Calculations on the Sn_Bi defect in half-Heusler LaPdBi with HSE06 hybrid DFT yield a (0/−) defect level above the top of the valence band of 0.00 eV and a (0/−) defect level below the bottom of the conduction band of 0.48 eV.
Calculations on an orthorhombic Ni₅In(100) slab [#65] (7.3 Å slab) with GAM yield an electron work function of 4.4 eV.